SnHfRh2 (I4/mmm), (112) surface plane
functional: r²SCAN
surface energy per unit area: 1.4 J m-2

LiSr15O32 (Cm), (010) surface plane
functional: r²SCAN
surface energy per unit area: 1.2 J m-2

InMg2AgSe4 (Cm), (201) surface plane
functional: r²SCAN+rVV10
surface energy per unit area: 0.6 J m-2

Rh2ZrMg (Fm-3m), (111) surface plane
functional: r²SCAN
surface energy per unit area: 2.2 J m-2

YNa2SbO (P4/mmm), (001) surface plane
functional: r²SCAN
surface energy per unit area: 0.7 J m-2

In2TeS4 (I4/m), (110) surface
functional: r²SCAN+rVV10
surface energy per unit area: 0.4 J m-2

ZnCrZr2 (P4/mmm), (110) surface plane, slab thickness = 9.2 Å
functional: GGA-PBEsol
surface energy per unit area: 1.9 J m-2

Ni2RhTe6 (P-31m), (11-20) surface plane, slab thickness = 6.7 Å
functional: optPBE-vdW
remark: doubtful: it includes the strain energy of another functional's geometry
surface energy per unit area: 0.6 J m-2

GaCoZr (P-62m), (10-10) surface plane, terminated by a half layer of GaCoZr over Ga
functional: r²SCAN
surface energy per unit area: 2.1 J m-2

MgAg2SiTeSe3 (Cm), (110) surface plane
functional: r²SCAN
surface energy per unit area: 0.3 J m-2

Cr3Sr2As2O2 (I4/mmm), (118) surface plane, terminated by a half layer of Cr over Sr
functional: r²SCAN
surface energy per unit area: 1.1 J m-2

MgI2 (Ibam), (120) surface
functional: r²SCAN+rVV10
remark: perhaps lowered by a distortion
surface energy per unit area: 0.1 J m-2